Simulation summary

Q: What does DFT-r2SCAN give for cubic vanadium iridium germanide VIrGe (space group F-43m, no. 216)?
A: The unit cell volume is 194.9 Å³ and the number of atoms in the cell is 12.

Task: estimate the DFT-PBEsol result for cubic magnesium indium zinc fluoride MgIn2ZnF6 (space group Fm-3m, no. 225).
Answer: unit cell volume 545.2 Å³, number of atoms in the cell 40 and volume per atom 13.63 Å³

Task: estimate the revTPSS result for monoclinic chromium vanadium sulfide CrV2S4 (space group C2/m, no. 12).
Answer: unit cell volume (14 atoms) 210.0 Å³

Task: estimate the DFT-r2SCAN result for NiAs-type scandium monotelluride.
Answer: unit cell volume 103.2 Å³ and number of formula units Z 2

Q: What does DFT-r2SCAN give for Fe2CoAl (space group F-43m)?
A: The unit cell volume (16 atoms) is 186.6 Å³.

Q: What does DFT-r2SCAN give for trigonal potassium lead protactinium oxide K3Pb2PaO6 (space group P-3m1, no. 164)?
A: The unit cell volume (Z = 1) is 235.2 Å³ and the volume per atom is 19.60 Å³.

Task: estimate the SevenNet-l3i5 (machine-learned potential) result for Mg2SnSiAs4 (space group I-4).
Answer: unit cell volume 422.6 Å³ and number of formula units Z 2

Q: What does PET-OMAD-S (machine-learned potential) give for monoclinic In2BiSbTe4 (space group P2/m, no. 10)?
A: The unit cell volume is 249.6 Å³ and the number of atoms in the cell is 8.

Q: What does DFT-PBEsol give for cubic Mg4HfSiO8 (space group F-43m, no. 216)?
A: The unit cell volume is 588.2 Å³ and the number of formula units Z is 4.

Task: estimate the DFT (LDA) result for BiAs3S2Te4 (space group R3m).
Answer: unit cell volume (hexagonal axes, Z = 3) 750.7 Å³ and volume per atom 25.02 Å³

Task: estimate the MACE-MPA-0 (machine-learned potential) result for tetragonal tin germanide SnGe3 (space group P-4m2, no. 115).
Answer: unit cell volume 104.3 Å³ and number of formula units Z 1

Q: What does rev-vdW-DF2 give for monoclinic In2Sb2S3Te3 (space group P2/m, no. 10)?
A: The unit cell volume is 274.8 Å³ and the number of formula units Z is 1.

Q: What does r2SCAN+rVV10 give for Sn2GeO6 (space group P42/mnm)?
A: The unit cell volume is 198.7 Å³ and the number of formula units Z is 2.

Task: estimate the DFT-r2SCAN result for monoclinic europium osmium silicide EuOsSi2 (space group P2_1/m, no. 11).
Answer: unit cell volume 148.8 Å³ and number of formula units Z 2

Q: What does DFT-HSE06 give for hexagonal cesium lanthanum oxide CsLaO2 (space group P6_3/mmc, no. 194)?
A: The unit cell volume (8 atoms) is 168.6 Å³.

Q: What does DFT-r2SCAN give for ScMg3 (space group P4/mmm)?
A: The unit cell volume (Z = 1) is 91.24 Å³.